Crystal & Symmetry & Case & Functional & Remark & Result \\
\hline
orthorhombic PuReB$_4$ & Pbam & - & r²SCAN & - & 6d-projected local density of states at the Fermi level per eV per plutonium atom 0.093; 5f-projected local density of states at the Fermi level per eV per plutonium atom 0.90; 5d-projected local density of states at the Fermi level per eV per rhenium atom 0.38; 2p-projected local density of states at the Fermi level per eV per boron atom 0.039 \\
tetragonal Ti$_5$Ir$_3$ & P4/mmm & - & r²SCAN & - & second-order elastic constant C$_{11}$ 262 GPa; second-order elastic constant C$_{12}$ 179 GPa; second-order elastic constant C$_{13}$ 171 GPa; second-order elastic constant C$_{33}$ 243 GPa; second-order elastic constant C$_{44}$ 118 GPa; second-order elastic constant C$_{66}$ 106 GPa \\
rutile magnesium fluoride & P4$_2$/mnm & copper in an interstitial position & r2SCAN with HSE06 band edges & - & zero-phonon line (ZPL) for electron capture at q = +2 6.10 eV; reorganisation energy λ for electron capture by a centre of charge +2 1.97 eV; avg. phonon energy (e⁻ capture at q = +2) 60 meV; S (Huang–Rhys, lower bound) for e⁻ capture at q = +2 32.8; classical barrier for nonradiative electron capture in the +2 charge state 2.17 eV; luminescence band maximum for radiative capture of an electron by the defect with charge +2 4.14 eV \\
trigonal YHfIrO$_6$ & P$\bar{3}$1c & - & r²SCAN & - & bulk modulus 161 GPa \\
cubic CdCoAl$_4$O$_8$ & F$\bar{4}$3m & - & MACE-MPA-0 (machine-learned potential) & - & atomic volume 10 Å^3/atom \\
zincblende zinc(II) selenide & - & missing zinc atom & r²SCAN & the host may rearrange around v_Zn(+1) & (+1/0) CTL above the VBM -0.33 eV \\
Dy11In6Si4 & I4/mmm & - & r²SCAN & metallic, and in good metals electrons carry most of the heat & Pugh's ratio B/G 1.60; speed of sound (longitudinal) 4.02 km/s; v$_t$ 2.35 km/s; average sound speed v$_{avg}$ 2.60 km/s; T$_D$ 265 K; glass limit of κ$_{lat}$ 0.56 W m-1 K-1 \\
SnGe3Te4 & Pmn21 & - & r2SCAN + SOC & The undoped crystal's own electrons and holes change the coefficient by 10 μV/K or more up to 10¹⁸ per cm³ at 600 K and up to 10¹⁹ at 900 K, and the second set's often at heavier doping and lower temperature too. Those values hang on the gap, and on giving electrons and holes the same relaxation time. r2SCAN usually makes a gap too narrow. HSE06 gives these bands a gap of 0.64 eV & Seebeck coefficient at zero doping and 300 K with 1/τ(E) ∝ DOS(E) 306 μV/K; Seebeck coefficient at zero doping and 600 K with 1/τ(E) ∝ DOS(E) 267 μV/K; Seebeck coefficient at zero doping and 900 K with 1/τ(E) ∝ DOS(E) 207 μV/K \\
orthorhombic MoW$_3$ & Immm & - & r²SCAN & - & atomic volume 16 Å^3/atom \\
tetragonal Hg$_3$BeSe$_4$ & I$\bar{4}$2m & - & HSE & - & computed smallest direct band-gap energy E$_g$,dir 0.80 eV \\
orthorhombic Rb$_2$MgZnP$_2$ & Ibam & - & HSE & - & computed smallest direct band-gap energy E$_g$,dir 1.88 eV; computed band gap with SOC 1.80 eV \\
Cd/GaP(110) interface & - & - & r2SCAN with HSE06 band edges & this method failed a lab check: a barrier's change between two contacts on one III–V crystal; this method failed a lab check: a barrier's change between two nitrides or other such compounds on Si or Ge & n-type barrier height 1.56 eV; p-type barrier height 0.67 eV \\
half-Heusler YPdBi & F-43m & holes & r2SCAN + SOC & The undoped crystal's own electrons and holes change the coefficient by 10 μV/K or more up to 10¹⁹ per cm³ at 300 K, up to 10²⁰ at 600 K and up to 10²⁰ at 900 K, and the second set's often at heavier doping and lower temperature too. Those values, of which some even have their sign reversed, hang on the gap, and on giving electrons and holes the same relaxation time. HSE06 gives these bands a gap of 0.12 eV & peak thermoelectric power factor per relaxation time at 300 K for a thermopower magnitude of 100 μV/K or more 3.4 ×10¹⁰ W/(m K² s); peak thermoelectric power factor per relaxation time at 600 K for a thermopower magnitude of 100 μV/K or more 7.9 ×10¹⁰ W/(m K² s) \\
cubic Y$_6$SnGeC$_2$ & Fm$\bar{3}$m & - & optB88-vdW & - & atomic volume 23 Å^3/atom \\
orthorhombic NiCu$_5$Ga$_2$ & Pbam & - & r²SCAN & - & shortest Ni–Ga distance 2.49 Å; shortest Cu–Cu bond length 2.54 Å; shortest Cu–Ga distance 2.54 Å \\
LiMgP & Pnma & - & r²SCAN & - & b-axis electron effective mass 0.31 mₑ; electron effective mass m$_e$* along the a direction 0.32 mₑ; c-axis electron effective mass 0.35 mₑ \\
CrW2Te2Se4 & Pc & - & r2SCAN+rVV10 & - & mean phonon frequency ⟨ω⟩ for Cr atoms 211 cm-1; mean phonon frequency ⟨ω⟩ for W atoms 161 cm-1; mean phonon frequency ⟨ω⟩ for Te atoms 112 cm-1; mean phonon frequency ⟨ω⟩ for Se atoms 196 cm-1 \\
monoclinic Eu$_2$Mn(BO$_3$)$_2$ & C2/m & - & r2SCAN+U & - & saturation magnetization 0.81 T \\
cubic CaY$_3$Co & Pm$\bar{3}$m & - & r²SCAN & - & calculated density 3.95 g/cm³ \\
In4Sn3O12 & P1 & - & r²SCAN & - & most intense Raman peak 299 cm-1; percent of the area under the Raman spectrum due to the strongest band 8; absolute Raman scattering efficiency of the strongest line 19 ×10⁻⁹ per cm per sr; Raman efficiency (total) 230 ×10⁻⁹ per cm per sr; average electronic permittivity ε$_{el}$ 4.41 \\
hexagonal BiCuO$_2$ & P6$_3$/mmc & - & r²SCAN & - & shear modulus μ 20.0 GPa; tensile modulus 56.6 GPa; Poisson ratio (ν) 0.41; calculated density 7.35 g/cm³; bulk modulus B 106 GPa; A$_U$ 3.3 \\
monoclinic Ca$_2$W$_3$O$_8$ & Cm & - & AMSET without the carriers' screening of phonons (r2SCAN's bands fitted to HSE06's, with spin-orbit coupling) & - & ratio of POP to total scattering rate for electrons in the pristine crystal at T = 900 K 95 %; n-type power factor anisotropy at 900 K (AMSET, best-axis peak over worst-axis value at the same doping) 35.7; maximum n-type power factor along the best axis at 900 K (AMSET) 6.6 μW/(cm K²); n-type electrical conductivity from AMSET at a carrier density of 10¹⁹ cm⁻³ and T = 900 K 1 S/cm; μ$_e$ (n = 10¹⁹ cm⁻³, 900 K, AMSET) 0.0 cm²/Vs \\
orthorhombic TiTa$_3$Si$_2$ & Cmmm & (100) surface plane & r²SCAN & - & γ$_{surf}$ 2.8 J/m^2 \\
tetragonal GdPd$_2$Ge$_2$ & I4/mmm & - & r²SCAN & - & color coordinate L* 74; a* coordinate in CIELAB color space 3; b* value 10; C* value in CIELAB color space 10 \\